{"formula": "Ga2SrTe4", "sg": "Cccm", "case": "(010) facet", "xc": "r2SCAN meta-GGA", "surface energy [J/m²]": 0.33}
{"formula": "PtSnO4", "sg": "I4_1md", "case": "(110) facet, d_slab = 11.6 Å", "xc": "r2SCAN meta-GGA", "surface energy [J/m²]": 1.76}
{"formula": "Ru2CeSi2", "sg": "I4/mmm", "case": "(103) facet, outermost layer Ru, subsurface Si", "xc": "r2SCAN meta-GGA", "surface energy [J/m²]": 1.74}
{"formula": "CdBaO2", "sg": "Pnma", "case": "(014) facet", "xc": "r2SCAN meta-GGA", "surface energy [J/m²]": 0.88}
{"formula": "CoPaGe", "sg": "P6_3mc", "case": "(11-24) facet, NM calculation", "xc": "r2SCAN meta-GGA", "surface energy [J/m²]": 1.63}
{"formula": "strontium diselenite (SrSe2O5)", "sg": "P-1", "case": "(001) facet, outermost layer O, subsurface Se", "xc": "r2SCAN meta-GGA", "surface energy [J/m²]": 0.24}
{"formula": "Hg7TcGeAs6P6", "sg": "R3", "case": "(10-14) facet", "xc": "r2SCAN+rVV10", "remark": "perhaps lowered by a distortion", "surface energy [J/m²]": 0.32}
{"formula": "Ca2Ru3O8", "sg": "C2/m", "case": "(31-1) surface", "xc": "r2SCAN meta-GGA", "surface energy [J/m²]": 1.11}
{"formula": "AlSc2Y3N6", "sg": "C2/m", "case": "(010) facet, d_slab = 14.7 Å", "xc": "PET-OMat-S (machine-learned potential)", "surface energy [J/m²]": 2.07}
{"formula": "InMgLi", "sg": "P3m1", "case": "(0001) facet", "xc": "r2SCAN meta-GGA", "surface energy [J/m²]": 0.58}
{"formula": "Ta4GeC3", "sg": "P6_3/mmc", "case": "(10-12) facet", "xc": "r2SCAN+rVV10", "surface energy [J/m²]": 2.50}
{"formula": "Al4Ni2Co", "sg": "R-3m", "case": "(0001) facet, d_slab = 6.5 Å", "xc": "MACE-MPA-0 (machine-learned potential)", "surface energy [J/m²]": 1.59}